Calculated properties

tetragonal BaCdSb₂ (I4/mmm, No. 139)
functional: r2SCAN+rVV10
reflectance (450 nm): 43 %
reflectance (550 nm): 33 %
reflectance (633 nm): 28 %
reflectance (650 nm): 27 %

Cu4TeSe5 (I4/m)
functional: DFT-r2SCAN
lowest optical phonon at the zone centre (negative if imaginary): 63.08 cm⁻¹